Calculated properties

Crystal	Symmetry	Method	CIE L*	CIELAB a* (+ red, − green)	CIE 1976 b* coordinate	C* value in CIELAB color space
CuCoBa₂N	P4/mmm	DFT (r2SCAN)	71	-2	0.00	2